First-principles data

Calculations on Ca2AlTaO6 in I4/m with DFT (PBEsol) yield a volume of the unit cell of 221.7 Å³ and a number of formula units Z of 2. With DFT (r2SCAN), we obtain for La3Zn2Ga9 in Immm a volume of the conventional unit cell (28 atoms) of 565.0 Å³. Calculations on SrPbHf2O6 in P4/mmm, tetragonal with DFT (PBEsol) yield a conventional cell volume of 137.9 Å³, a number of atoms in the cell of 10 and a volume per atom of 13.79 Å³. With DFT (PBE), we obtain for In2Al2P3As in R3m, rhombohedral a cell volume (hexagonal axes) of 581.0 Å³ and a number of formula units Z of 3. Calculations on Zr2Nb3TaGe4 in Pm, monoclinic with SevenNet-l3i5 (machine-learned potential) yield a unit cell volume (10 atoms) of 178.9 Å³. With DFT (r2SCAN), we obtain for K3ThPa2O9 in P-3m1, trigonal a unit-cell volume (Z = 1) of 255.8 Å³ and a volume per atom of 17.05 Å³. With PET-OMat-S (machine-learned potential), we obtain for Ni5Al2In in Cmmm, orthorhombic a unit cell volume of 201.2 Å³ and a number of atoms in the cell of 16. Calculations on Pd4Pt4Si3Ge in I4mm, tetragonal with DFT (r2SCAN) yield a cell volume of 366.5 Å³, a number of atoms in the cell of 24 and a volume per atom of 15.27 Å³. With DFT (r2SCAN), we obtain for rhodium aluminide in P4_2/mmc, tetragonal a unit cell volume (Z = 4) of 112.1 Å³. Calculations on titanium(III) nitride with DFT (r2SCAN) yield a unit-cell volume of 76.24 Å³, a number of atoms in the cell of 8 and a volume per atom of 9.530 Å³. Calculations on CuGaBr4 in P-42c, tetragonal with DFT (r2SCAN) yield a cell volume V of 355.2 Å³ and a number of atoms in the cell of 12. Calculations on CdGaSbSe in R3m, rhombohedral with MS-PBEl yield a unit cell volume (hexagonal axes, Z = 3) of 352.2 Å³. Calculations on HfZrVS6 in R3, rhombohedral with r2SCAN+D3(BJ) yield a unit cell volume (hexagonal axes, 27 atoms) of 558.3 Å³. With r2SCAN+rVV10, we obtain for B4TeSe5 in P1, triclinic a unit cell volume of 257.8 Å³ and a number of formula units Z of 1. Calculations on zinc-blende cadmium monosulfide in F-43m, cubic with MACE-MPA-0 (machine-learned potential) yield a conventional cell volume (Z = 4) of 210.4 Å³. Calculations on Nb2RuCo3 in R-3m, rhombohedral with DFT (r2SCAN) yield a conventional cell volume (hexagonal axes) of 236.9 Å³ and a number of formula units Z of 3. With DFT (PBEsol), we obtain for PtAuIn3 in P2/m, monoclinic a unit cell volume of 208.8 Å³ and a number of formula units Z of 2. Calculations on cobalt monoboride in Cmcm, orthorhombic with MACE-MPA-0 (machine-learned potential) yield a unit cell volume (8 atoms) of 62.97 Å³. Calculations on AlTaCSi in R3m, rhombohedral with SevenNet-0 (machine-learned potential) (remark: doubtful: it relaxed to a cell whose proportions differ from the given one's by over 8%) yield a unit cell volume (hexagonal axes, 12 atoms) of 161.3 Å³. Calculations on Tl2MnSnTe4 in I-42m, tetragonal with DFT (r2SCAN) yield a cell volume V of 533.2 Å³ and a number of atoms in the cell of 16. Calculations on As2SeOBr2 in Pm, monoclinic with rev-vdW-DF2 yield a conventional cell volume of 145.0 Å³ and a number of formula units Z of 1. Calculations on Nb3TaN4 in P-6m2, hexagonal with AM05 yield a cell volume of 83.27 Å³, a number of formula units Z of 1 and a volume per atom of 10.41 Å³. With DFT (r2SCAN), we obtain for LiSrGe2 in Pnma, orthorhombic a conventional cell volume of 370.4 Å³, a number of formula units Z of 4 and a volume per atom of 23.15 Å³. Calculations on antiperovskite Sr3SnO in Pm-3m, cubic with PBE+D3(BJ) yield a unit-cell volume (5 atoms) of 134.6 Å³.